Simulation summary

(0001) GeMoN₂S surface (P3m1) | r2SCAN | E_surf 0.0 J m⁻²
Sr₂BiSbO₄BrCl (Pm) | HSE06+BSE | exciton binding energy (lowest direct state) 0.758 eV | energy of the first bright exciton 3.996 eV | 589 nm refractive index with excitonic contributions included 2.126
LaYAu4 (C2/m) | r2SCAN | bare intraband plasma frequency ħω_p 4.73 eV | minimum unscreened plasma energy over polarizations 4.43 eV | lowest plasmon energy 11.36 eV | plasmonic figure of merit −ε′/ε″ at 633 nm 0.07 | solar-weighted absorptance of an optically thick sample 46 % | visible light transmittance of a 10 nm film 35 %
Eu4Bi2O (I4/mmm) | r2SCAN+rVV10 | density of states at the Fermi level 0.073 per eV per atom